[r²SCAN] intermetallic Sc₅HfNi₆ (#71): shear modulus G = 49.6 GPa, modulus of elasticity in tension = 131 GPa, negative ratio of transverse to axial strain = 0.32, density ρ = 6.68 g/cm3, bulk modulus B = 122 GPa, universal anisotropy index A^U = 0.00
[r²SCAN] intermetallic Ca₃Pd₂Ga₉ (#71): shear modulus G = 53.5 GPa, modulus of elasticity in tension = 130 GPa, negative ratio of transverse to axial strain = 0.22, density ρ = 6.19 g/cm3, bulk modulus B = 76.9 GPa, universal anisotropy index A^U = 0.11